First-principles data

1. β-TiCl3: HSE06+D3 computed minimum direct band gap 2.47 eV, density 2.72 g/cm3 [expt.: TiCl3 (phase not stated): density 2.66 g/cm³ (298 K, printed as relative density)]